Formula, Space group, System, Functional, Remark, Result
AgTlAt2, I4/mcm, -, r2SCAN+rVV10, -, hole effective mass in the ab plane 1.1 m0; hole eff. mass (c direction) 0.60 m0
monoclinic Sc₄O(102) surface, P2/m, -, DFT (r2SCAN), -, surface energy 1.18 J/m²
orthorhombic CuGa₂AsSe₂(010) surface, Cmc2₁, d_slab = 3.4 Å, DFT (r2SCAN), -, surface electron affinity χ 3.47 eV
monoclinic ordered Cd₀.₇₅Zn₀.₂₅O, Pm, under +5.4% shear between [001] and [010], DFT (r2SCAN), -, min. optical phonon freq. at Γ (imag. as negative) 47.03 cm^-1
TiW, Pmmn, -, DFT (r2SCAN), -, cell volume per atom 16.2 Å^3/atom
tetragonal CaMgSn₂, P4/mmm, -, DFT (r2SCAN), -, C11 68.0 GPa; C12 33.9 GPa; C13 31.3 GPa; C33 90.5 GPa; C44 20.0 GPa; C66 31.3 GPa
tetragonal Zr₂VC₃, I4/mmm, cell parameters taken from Zr₂TiC₃, HISS, -, calculated bandgap energy 0.00 eV
orthorhombic Ce₄N₂Te₃, Pnma, -, r2SCAN+rVV10, -, formation enthalpy -1.82 eV per atom
trigonal LaPt₂ZnSi₂, P-3m1, -, DFT (r2SCAN), -, ρ(300 K) 43.1 μΩ·cm
trigonal CaEu₂Po₃, P-3m1, -, r2SCAN+rVV10, -, total magnetic moment per atom 2.33 μ_B/atom
PdCu3Zn4, I4/mmm, -, DFT (r2SCAN), -, C11 195 GPa; C12 88.4 GPa; C13 134 GPa; C33 152 GPa; C44 95.3 GPa; C66 42.1 GPa
cubic BiIrSe, P2₁3, -, r2SCAN+SOC, "The undoped crystal's own electrons and holes change the coefficient by 10 μV/K or more up to 10¹⁸ per cm³ at 600 K and up to 10¹⁹ at 900 K, and the second set's often at heavier doping and lower temperature too. Those values hang on the gap, and on giving electrons and holes the same relaxation time. r2SCAN usually makes a gap too narrow. HSE06 gives these bands a gap of 1.00 eV", intrinsic Seebeck coefficient at 300 K with DOS scattering -122 μV/K; intrinsic Seebeck coefficient at 600 K with DOS scattering -83 μV/K; intrinsic Seebeck coefficient at 900 K with DOS scattering -41 μV/K
amorphous AlYLaOx (Al:Y:La = 62:31:7), -, -, DFT (r2SCAN), a learned potential made the glass, zero-frequency dielectric constant 12.826
Ni3Ag, Pm-3m, on the lattice of Ni3In, DFT (r2SCAN), -, min. optical phonon freq. at Γ (imag. as negative) 118.4 cm^-1
Ta4Pt5Pd, P4/mmm, -, DFT (r2SCAN), -, average DOS within approximately ±0.2 eV of the Fermi level 0.586 states/eV per atom
tetragonal W₂CoPt₂Ni, P4mm, -, MACE-MPA-0 (machine-learned potential), -, bulk modulus 278 GPa